Calculated properties

## Y3AlN in Pm-3m
r²SCAN, harmonic results
ratio of the lowest phonon gap's upper edge to its lower (1 if there is no gap) by r2SCAN: 1.43
zero-point energy by r2SCAN: 39.5 meV per atom
vibrational entropy at 298 K by r2SCAN: 146.5 J/(mol K)